Calculated properties

Ag2 Al1 Ga1 O4 (P-3m1) by r²SCAN+rVV10 => theoretical E_gap 1.50 eV
C1 N5 O2 Rb1 (Cc) by HSE06 hybrid DFT => theoretical E_gap 4.40 eV